## Zn$_9$Ti$_2$Sc (#166)
DFT-r2SCAN results
d$_{NN}$(Zn–Zn): 2.48 Å
minimum titanium–zinc bond distance d$_{min}$: 2.86 Å
minimum scandium–zinc bond distance d$_{min}$: 2.92 Å

## MoNaFr$_2$Cl$_6$ (#225)
r2SCAN+U+rVV10 results
minimum molybdenum–chlorine bond distance d$_{min}$: 2.48 Å
minimum sodium–chlorine bond distance d$_{min}$: 2.75 Å
minimum francium–chlorine bond distance d$_{min}$: 3.70 Å

## NaLiNpBr6 (P-31c)
r2SCAN+rVV10 results
minimum lithium–bromine bond distance d$_{min}$: 2.73 Å
minimum neptunium–bromine bond distance d$_{min}$: 2.76 Å
minimum sodium–bromine bond distance d$_{min}$: 2.94 Å

## ZnRh$_8$Y$_3$ (#160)
DFT-r2SCAN results
d$_{NN}$(Rh–Rh): 2.59 Å
minimum rhodium–zinc bond distance d$_{min}$: 2.86 Å
minimum yttrium–rhodium bond distance d$_{min}$: 2.95 Å

## CuY$_4$LiO$_8$ (#65)
DFT-r2SCAN results
minimum copper–oxygen bond distance d$_{min}$: 1.84 Å
minimum lithium–oxygen bond distance d$_{min}$: 1.99 Å
minimum yttrium–oxygen bond distance d$_{min}$: 2.24 Å

## Sn$_4$PtPdLa$_2$ (#38)
DFT-r2SCAN results
minimum palladium–tin bond distance d$_{min}$: 2.60 Å
minimum platinum–tin bond distance d$_{min}$: 2.60 Å
minimum lanthanum–tin bond distance d$_{min}$: 3.50 Å

## Ba3AgF7 (Cmcm)
DFT-r2SCAN results
minimum silver–fluorine bond distance d$_{min}$: 2.34 Å
minimum barium–fluorine bond distance d$_{min}$: 2.56 Å

## ZrPbO$_3$ (#74)
DFT-r2SCAN results
minimum zirconium–oxygen bond distance d$_{min}$: 2.10 Å
minimum lead–oxygen bond distance d$_{min}$: 2.61 Å

## SnAuMgLi (#216)
DFT-r2SCAN results
minimum lithium–magnesium bond distance d$_{min}$: 2.87 Å
minimum lithium–tin bond distance d$_{min}$: 2.87 Å
minimum magnesium–gold bond distance d$_{min}$: 2.87 Å

## KCu2Cl4 (Fddd)
r2SCAN+U+rVV10 results
minimum copper–chlorine bond distance d$_{min}$: 2.34 Å
minimum potassium–chlorine bond distance d$_{min}$: 3.00 Å

## Al$_4$InTe$_7$ (#31)
r2SCAN+rVV10 results
minimum aluminum–tellurium bond distance d$_{min}$: 2.60 Å
minimum indium–tellurium bond distance d$_{min}$: 2.93 Å

## SnLuLi (#186)
DFT-r2SCAN results
minimum lithium–tin bond distance d$_{min}$: 2.67 Å
minimum lithium–lutetium bond distance d$_{min}$: 3.06 Å
minimum lutetium–tin bond distance d$_{min}$: 3.11 Å

## CrNiCuO$_4$ (#74)
r2SCAN+U results
minimum copper–oxygen bond distance d$_{min}$: 1.91 Å
minimum chromium–oxygen bond distance d$_{min}$: 1.93 Å
minimum nickel–oxygen bond distance d$_{min}$: 1.97 Å

## Zn$_3$PtRh$_2$ (#164)
DFT-r2SCAN results
minimum rhodium–zinc bond distance d$_{min}$: 2.57 Å
minimum platinum–zinc bond distance d$_{min}$: 2.60 Å

## brenkite (Ca$_2$CO$_3$F$_2$)
DFT-r2SCAN results
minimum carbon–oxygen bond distance d$_{min}$: 1.28 Å
minimum calcium–fluorine bond distance d$_{min}$: 2.32 Å

## Mo2CoPt (Pmm2)
DFT-r2SCAN results
minimum molybdenum–cobalt bond distance d$_{min}$: 2.67 Å
minimum molybdenum–platinum bond distance d$_{min}$: 2.70 Å

## Ga$_2$Zn$_4$Y$_3$ (#12)
DFT-r2SCAN results
d$_{NN}$(Zn–Zn): 2.49 Å
minimum zinc–gallium bond distance d$_{min}$: 2.53 Å
minimum yttrium–zinc bond distance d$_{min}$: 3.07 Å
minimum yttrium–gallium bond distance d$_{min}$: 3.09 Å

## TlInGa2F8 (P-3m1)
DFT-r2SCAN results
minimum gallium–fluorine bond distance d$_{min}$: 1.77 Å
minimum indium–fluorine bond distance d$_{min}$: 2.71 Å
minimum thallium–fluorine bond distance d$_{min}$: 2.86 Å

## PtLa$_3$ (#62)
DFT-r2SCAN results
minimum lanthanum–platinum bond distance d$_{min}$: 2.94 Å

## Ce$_2$O$_2$S (#164)
DFT-r2SCAN results
minimum cerium–oxygen bond distance d$_{min}$: 2.39 Å
minimum cerium–sulfur bond distance d$_{min}$: 3.01 Å

## Mg$_2$SrGe (#129)
DFT-r2SCAN results
minimum magnesium–germanium bond distance d$_{min}$: 2.78 Å
minimum strontium–germanium bond distance d$_{min}$: 3.31 Å

## Mg2Ga2SeS4 (P-3m1)
r2SCAN+rVV10 results
minimum gallium–sulfur bond distance d$_{min}$: 2.18 Å
minimum magnesium–sulfur bond distance d$_{min}$: 2.53 Å
minimum magnesium–selenium bond distance d$_{min}$: 2.70 Å

## Ca$_3$Sr$_5$Si$_4$ (#6)
DFT-r2SCAN results
minimum calcium–silicon bond distance d$_{min}$: 3.01 Å
minimum strontium–silicon bond distance d$_{min}$: 3.13 Å

## Ti2TaSe6 (P-31m)
r2SCAN+rVV10 results
minimum titanium–selenium bond distance d$_{min}$: 2.56 Å
minimum tantalum–selenium bond distance d$_{min}$: 2.57 Å

## In$_2$CaS$_4$ (#91)
DFT-r2SCAN results
minimum indium–sulfur bond distance d$_{min}$: 2.48 Å
minimum calcium–sulfur bond distance d$_{min}$: 2.77 Å

## ZnAu$_3$Ca$_4$ (#25)
DFT-r2SCAN results
minimum gold–zinc bond distance d$_{min}$: 2.69 Å
d$_{NN}$(Au–Au): 2.89 Å
minimum calcium–gold bond distance d$_{min}$: 3.05 Å

## V$_2$AgO$_6$H (#15)
DFT-r2SCAN results
minimum oxygen–hydrogen bond distance d$_{min}$: 1.20 Å
minimum vanadium–oxygen bond distance d$_{min}$: 1.62 Å
minimum silver–oxygen bond distance d$_{min}$: 2.24 Å

## IrSnS$_4$ (#12)
r2SCAN+rVV10 results
minimum iridium–sulfur bond distance d$_{min}$: 2.35 Å
minimum tin–sulfur bond distance d$_{min}$: 2.56 Å

## 3R-TaSe$_2$
r2SCAN+rVV10 results
minimum tantalum–selenium bond distance d$_{min}$: 2.60 Å

## Zn$_9$Au$_4$Ag$_2$ (#164)
DFT-r2SCAN results
minimum gold–zinc bond distance d$_{min}$: 2.55 Å
d$_{NN}$(Zn–Zn): 2.59 Å
minimum silver–zinc bond distance d$_{min}$: 2.70 Å

## PdWNb$_2$ (#65)
DFT-r2SCAN results
d$_{NN}$(Nb–Nb): 2.76 Å
d$_{NN}$(Pd–Pd): 2.76 Å
d$_{NN}$(W–W): 2.76 Å

## Ni$_2$LaSi$_3$ (#139)
DFT-r2SCAN results
minimum nickel–silicon bond distance d$_{min}$: 2.30 Å
minimum lanthanum–silicon bond distance d$_{min}$: 3.10 Å